Computed values

With r2SCAN+rVV10, we obtain for C5N5S3Cl (space group P2_1/c) an average Bader charge of C of 0.79 e, an average Bader charge of N of -1.04 e, an average Bader charge of S of 0.47 e and an average Bader charge of Cl of -0.16 e.
Calculations on ScHfRhIr (space group F-43m) with DFT (r2SCAN) yield an average Bader charge of Sc of 1.62 e, an average Bader charge of Hf of 1.71 e, an average Bader charge of Rh of -1.31 e and an average Bader charge of Ir of -2.02 e.
With DFT (r2SCAN), we obtain for Sr2Pd3In2 (space group C2/m) an average Bader charge of Sr of 1.32 e, an average Bader charge of Pd of -0.91 e and an average Bader charge of In of 0.05 e.
With DFT (r2SCAN), we obtain for Nd3Au6Sn5 (space group Pmmn) an average Bader charge of Nd of 1.59 e, an average Bader charge of Au of -0.93 e and an average Bader charge of Sn of 0.16 e.
With DFT (r2SCAN), we obtain for Y3Mg3Rh2Pt (space group P-62m) an average Bader charge of Y of 1.59 e, an average Bader charge of Mg of 1.42 e, an average Bader charge of Rh of -2.78 e and an average Bader charge of Pt of -3.46 e.
Calculations on YPd2Zn9 (space group I41/amd) with DFT (r2SCAN) yield an average Bader charge of Y of 1.70 e, an average Bader charge of Pd of -0.83 e and an average Bader charge of Zn of -0.01 e.
Calculations on Cs8At3Br4 (space group C2/m) with r2SCAN+rVV10 yield an average Bader charge of Cs of 0.78 e, an average Bader charge of At of -0.80 e and an average Bader charge of Br of -0.86 e.
Calculations on SrLa2Ru (space group R-3m) with DFT (r2SCAN) yield an average Bader charge of Sr of 0.15 e, an average Bader charge of La of 0.83 e and an average Bader charge of Ru of -1.81 e.
With DFT (r2SCAN), we obtain for SrMg9Ag2 (space group I4_1/amd) an average Bader charge of Sr of 1.31 e, an average Bader charge of Mg of 0.77 e and an average Bader charge of Ag of -4.13 e.
With r2SCAN+U, we obtain for KPuSnCl6 (space group P4_2nm) an average Bader charge of K of 0.87 e, an average Bader charge of Pu of 2.08 e, an average Bader charge of Sn of 1.39 e and an average Bader charge of Cl of -0.72 e.
Calculations on La4Co3O10 (space group Fmm2) with r2SCAN+U yield an average Bader charge of La of 2.14 e, an average Bader charge of Co of 1.49 e and an average Bader charge of O of -1.30 e.
Calculations on CuPdO2 (space group Pmna) with r2SCAN+U yield an average Bader charge of Cu of 1.13 e, an average Bader charge of Pd of 0.87 e and an average Bader charge of O of -1.00 e.
Calculations on C13H13NO2S (space group P-1) with r2SCAN+rVV10 yield an average Bader charge of C of 0.22 e, an average Bader charge of H of 0.05 e, an average Bader charge of O of -1.19 e, an average Bader charge of N of -1.32 e and an average Bader charge of S of 0.15 e.
Calculations on Ag4AlSn (space group P4/mmm) with DFT (r2SCAN) yield an average Bader charge of Ag of -0.35 e, an average Bader charge of Al of 1.31 e and an average Bader charge of Sn of 0.10 e.
Calculations on AlSe (space group P6_3mc) with r2SCAN+rVV10 yield an average Bader charge of Se of -1.49 e.
Calculations on WAl5 (space group P6_322) with DFT (r2SCAN) yield an average Bader charge of Al of 0.74 e.
Calculations on MnCu4Zn (space group P4/mmm) with DFT (r2SCAN) yield an average Bader charge of Mn of 0.65 e, an average Bader charge of Cu of -0.21 e and an average Bader charge of Zn of 0.21 e.
With r2SCAN+rVV10, we obtain for La4Zn3Bi8 (space group I-42m) an average Bader charge of La of 1.46 e, an average Bader charge of Zn of 0.04 e and an average Bader charge of Bi of -0.74 e.
With DFT (r2SCAN), we obtain for SrAu4Si (space group Cmcm) an average Bader charge of Sr of 1.49 e, an average Bader charge of Au of -0.58 e and an average Bader charge of Si of 0.84 e.
Calculations on Ca2CuZn4Si3 (space group P-4m2) with DFT (r2SCAN) yield an average Bader charge of Ca of 1.39 e, an average Bader charge of Cu of -0.28 e, an average Bader charge of Zn of -0.08 e and an average Bader charge of Si of -0.73 e.